When Ga2AlN3 (space group Imm2) is calculated with r2SCAN meta-GGA, the occupation n_4s per Ga atom is 0.7, the barycentre of the filled part of the Ga 4s band referenced to the valence band edge E$_v$ is -7.05 eV, the occupation n_4p per Ga atom is 1.0, the barycentre of the filled part of the Ga 4p band referenced to the valence band edge E$_v$ is -3.07 eV, the occupation n_3p per Al atom is 0.8 and the barycentre of the filled part of the Al 3p band referenced to the valence band edge E$_v$ is -3.21 eV.
When monoclinic Al$_3$Au$_5$ (space group Cm, no. 8) is calculated with r2SCAN meta-GGA, the occupation n_5d per Au atom is 9.6, the occupied Au 5d band center relative to the Fermi level is -5.40 eV, the occupation n_3p per Al atom is 2.3 and the occupied Al 3p band center relative to the Fermi level is -4.38 eV.
We ran r²SCAN+rVV10 on triclinic ordered Ba$_{0.5}$Ca$_{0.5}$SnCl$_4$ (space group P$\bar{1}$, no. 2) and found that its occupation n_5p per Ba atom is 6.0, its barycentre of the filled part of the Ba 5p band referenced to the valence band edge E$_v$ is -11.63 eV, its occupation n_5s per Sn atom is 1.9, its barycentre of the filled part of the Sn 5s band referenced to the valence band edge E$_v$ is -4.18 eV, its occupation n_5p per Sn atom is 1.4 and its occupation n_3p per Cl atom is 5.6.
When triclinic V(C$_4$O$_4$)(OH)·3H$_2$O (space group P$\bar{1}$, no. 2) is calculated with r²SCAN+U+rVV10, the occupation n_3d per V atom is 3.1, the barycentre of the filled part of the V 3d band referenced to the valence band edge E$_v$ is -2.29 eV, the occupation n_1s per H atom is 0.4, the barycentre of the filled part of the H 1s band referenced to the valence band edge E$_v$ is -8.53 eV, the occupation n_2p per C atom is 2.2 and the barycentre of the filled part of the C 2p band referenced to the valence band edge E$_v$ is -6.41 eV.
We ran r2SCAN meta-GGA on rhombohedral GaZnAg$_6$Ba$_2$ (space group R$\bar{3}$m, no. 166) and found that its occupation n_5p per Ba atom is 6.0, its occupied Ba 5p band center relative to the Fermi level is -14.40 eV, its occupation n_4d per Ag atom is 9.9, its occupied Ag 4d band center relative to the Fermi level is -5.03 eV, its occupation n_3d per Zn atom is 10 and its occupied Zn 3d band center relative to the Fermi level is -7.50 eV.
When monoclinic Pt$_2$BaSb$_2$ (space group C2/m, no. 12) is calculated with r2SCAN meta-GGA, the occupation n_5p per Sb atom is 3.6 and the occupied Sb 5p band center relative to the Fermi level is -3.68 eV.
When triclinic CrTiP$_2$O$_8$ (space group P1, no. 1) is calculated with r²SCAN+U, the occupation n_2p per O atom is 5.0 and the barycentre of the filled part of the O 2p band referenced to the valence band edge E$_v$ is -5.50 eV.
We ran r2SCAN meta-GGA on orthorhombic ZnHfMg$_{14}$ (space group Amm2, no. 38) and found that its occupation n_5d per Hf atom is 4.1, its occupied Hf 5d band center relative to the Fermi level is -1.26 eV, its occupation n_3d per Zn atom is 10 and its occupied Zn 3d band center relative to the Fermi level is -7.21 eV.
We ran r²SCAN+rVV10 on monoclinic C$_9$H$_6$O$_3$OsTe (space group P2$_1$/c, no. 14) and found that its occupation n_2p per O atom is 4.4, its barycentre of the filled part of the O 2p band referenced to the valence band edge E$_v$ is -6.26 eV, its occupation n_5s per Te atom is 1.8, its barycentre of the filled part of the Te 5s band referenced to the valence band edge E$_v$ is -10.13 eV, its occupation n_5p per Te atom is 4.0 and its barycentre of the filled part of the Te 5p band referenced to the valence band edge E$_v$ is -1.85 eV.
We ran r2SCAN meta-GGA on D03-type AlV$_3$ and found that its occupation n_3d per V atom is 3.9, its barycentre of the filled part of the V 3d band referenced to the valence band edge E$_v$ is -1.37 eV, its occupation n_3p per Al atom is 2.7 and its barycentre of the filled part of the Al 3p band referenced to the valence band edge E$_v$ is -2.44 eV.
When KCdAuS2 (space group P2/c) is calculated with r²SCAN+rVV10, the occupation n_3p per K atom is 6.0, the barycentre of the filled part of the K 3p band referenced to the valence band edge E$_v$ is -13.45 eV, the occupation n_4d per Cd atom is 10, the barycentre of the filled part of the Cd 4d band referenced to the valence band edge E$_v$ is -8.07 eV, the occupation n_5d per Au atom is 9.5 and the barycentre of the filled part of the Au 5d band referenced to the valence band edge E$_v$ is -3.43 eV.
We ran r2SCAN meta-GGA on tetragonal Ir$_3$HfLu$_2$ (space group P4/mmm, no. 123) and found that its occupation n_5d per Ir atom is 8.0 and its occupied Ir 5d band center relative to the Fermi level is -3.19 eV.
When tetragonal Sn$_2$Al$_2$Ba (space group P4/nmm, no. 129) is calculated with r2SCAN meta-GGA, the occupation n_5p per Sn atom is 3.0 and the occupied Sn 5p band center relative to the Fermi level is -3.13 eV.
When MnCrN2 (space group I-42d) is calculated with r2SCAN meta-GGA, the occupation n_3d per Mn atom is 5.3, the occupied Mn 3d band center relative to the Fermi level is -3.28 eV, the occupation n_3d per Cr atom is 4.4, the occupied Cr 3d band center relative to the Fermi level is -3.59 eV, the occupation n_2p per N atom is 4.2 and the occupied N 2p band center relative to the Fermi level is -5.03 eV.
We ran r2SCAN meta-GGA on tetragonal CuNbTi$_2$ (space group P4/mmm, no. 123) and found that its occupation n_3d per Ti atom is 2.9, its occupied Ti 3d band center relative to the Fermi level is -1.39 eV, its occupation n_4d per Nb atom is 4.6, its occupied Nb 4d band center relative to the Fermi level is -1.56 eV, its occupation n_3d per Cu atom is 9.6 and its occupied Cu 3d band center relative to the Fermi level is -3.44 eV.
We ran r²SCAN+rVV10 on monoclinic Rb$_2$CsBAs$_2$ (space group C2/c, no. 15) and found that its occupation n_5p per Cs atom is 6.0, its barycentre of the filled part of the Cs 5p band referenced to the valence band edge E$_v$ is -9.11 eV, its occupation n_4p per Rb atom is 6.0, its barycentre of the filled part of the Rb 4p band referenced to the valence band edge E$_v$ is -11.78 eV, its occupation n_2p per B atom is 2.5 and its occupation n_4s per As atom is 1.6.
When tetragonal Ga$_4$PdNi$_3$La$_2$ (space group P$\bar{4}$m2, no. 115) is calculated with r2SCAN meta-GGA, the occupation n_4d per Pd atom is 9.2, the occupied Pd 4d band center relative to the Fermi level is -3.61 eV, the occupation n_4s per Ga atom is 1.2, the occupied Ga 4s band center relative to the Fermi level is -6.52 eV, the occupation n_4p per Ga atom is 2.2 and the occupied Ga 4p band center relative to the Fermi level is -2.70 eV.
We ran r2SCAN meta-GGA on tetragonal BiPd$_6$Se$_2$ (space group I4mm, no. 107) and found that its occupation n_4p per Se atom is 4.3 and its occupied Se 4p band center relative to the Fermi level is -4.47 eV.
We ran r2SCAN meta-GGA on YFeB2 (space group Pnma) and found that its occupation n_4d per Y atom is 2.1, its occupied Y 4d band center relative to the Fermi level is -2.76 eV, its occupation n_3d per Fe atom is 6.7, its occupied Fe 3d band center relative to the Fermi level is -2.34 eV, its occupation n_2p per B atom is 2.6 and its occupied B 2p band center relative to the Fermi level is -3.79 eV.
We ran r²SCAN+U on triclinic CoAs$_2$Te$_2$O$_{10}$ (space group P$\bar{1}$, no. 2) and found that its occupation n_3d per Co atom is 7.2, its barycentre of the filled part of the Co 3d band referenced to the valence band edge E$_v$ is -2.21 eV, its occupation n_4s per As atom is 0.7, its barycentre of the filled part of the As 4s band referenced to the valence band edge E$_v$ is -10.21 eV, its occupation n_4p per As atom is 1.2 and its barycentre of the filled part of the As 4p band referenced to the valence band edge E$_v$ is -6.13 eV.
We ran r2SCAN meta-GGA on orthorhombic Pt$_5$YSi$_2$ (space group Immm, no. 71) and found that its occupation n_4d per Y atom is 2.0, its occupied Y 4d band center relative to the Fermi level is -3.31 eV, its occupation n_5d per Pt atom is 9.0, its occupied Pt 5d band center relative to the Fermi level is -4.22 eV, its occupation n_3p per Si atom is 2.8 and its occupied Si 3p band center relative to the Fermi level is -5.31 eV.
We ran r2SCAN meta-GGA on monoclinic GaIrBa$_6$ (space group Pm, no. 6) and found that its occupation n_4p per Ga atom is 2.8 and its occupied Ga 4p band center relative to the Fermi level is -2.05 eV.
We ran r²SCAN+rVV10 on triclinic SnThLi$_2$Cl$_8$ (space group P$\bar{1}$, no. 2) and found that its occupation n_3p per Cl atom is 5.4 and its barycentre of the filled part of the Cl 3p band referenced to the valence band edge E$_v$ is -2.43 eV.
When hexagonal Re$_5$Er$_{12}$C$_{15}$ (space group P$\bar{6}$2m, no. 189) is calculated with r2SCAN meta-GGA, the occupation n_5d per Er atom is 1.9, the occupied Er 5d band center relative to the Fermi level is -3.45 eV, the occupation n_5d per Re atom is 5.6, the occupied Re 5d band center relative to the Fermi level is -3.57 eV, the occupation n_2p per C atom is 3.2 and the occupied C 2p band center relative to the Fermi level is -3.90 eV.